Calculated properties

At the DFT (r2SCAN) level, Be2GeSiN4 (I-42m) shows a unit cell volume of 139.5 Å³ and a number of formula units Z of 2.
At the hybrid DFT (HSE06) level, orthorhombic Au4AgGa intermetallic (Cmmm) shows a unit cell volume of 207.2 Å³, a number of atoms in the cell of 12 and a volume per atom of 17.27 Å³.
According to DFT (r2SCAN), TaWMo (Fmm2) has a unit cell volume of 197.4 Å³ and a number of formula units Z of 4.
According to DFT (r2SCAN), rhombohedral Ni2RuPdAl4 intermetallic (R-3m) has a unit cell volume (hexagonal axes) of 307.4 Å³ and a number of atoms in the cell of 24.
At the PET-OMAD-S (machine-learned potential) level, triclinic TaV3Pd4 intermetallic (P-1) shows a unit cell volume of 231.3 Å³ and a number of atoms in the cell of 16.
According to PET-MAD-S 1.6 (machine-learned potential), hexagonal indium gallium telluride InGaTe3 (P6_3/mmc) has a unit cell volume (Z = 2) of 324.2 Å³.
According to DFT (r2SCAN), monoclinic cobalt palladium arsenide CoPdAs4 (P2/m) has a unit cell volume of 102.3 Å³, a number of formula units Z of 1 and a volume per atom of 17.05 Å³.
At the PET-MAD-S 1.6 (machine-learned potential) level, orthorhombic yttrium gallium silicide Y2GaSi2 (Immm) shows a unit cell volume of 204.4 Å³ and a number of atoms in the cell of 10.
According to LDA+U, orthorhombic ordered Sr2Mg0.5Zn0.5N2 (Cmmm) has a unit cell volume (20 atoms) of 369.5 Å³ and a volume per atom of 18.47 Å³.
According to DFT (r2SCAN), SrTa2H7 (Fd-3m) has a unit cell volume of 736.8 Å³ and a number of formula units Z of 8.
At the DFT (PBE) level, tetragonal cadmium mercury tin telluride CdHgSnTe4 (I-4) shows a unit cell volume (14 atoms) of 518.5 Å³.
At the revPBE level, tetragonal SrAg2Sn2 intermetallic (I4/mmm) shows a unit cell volume (Z = 2) of 274.3 Å³ and a volume per atom of 27.43 Å³.